Simulation summary

Task: estimate the r2SCAN shifted to the HSE06 gap result for Ba3 Ir1 Lu1 O9 Ru1 [#186].
Answer: calculated onset above band gap 0.14 eV, onset of direct absorption at 10 per μm 1.56 eV, direct absorption at 589 nm 12 per μm and efficiency of an ideal solar cell 0.5 μm thick by direct absorption 29.2 %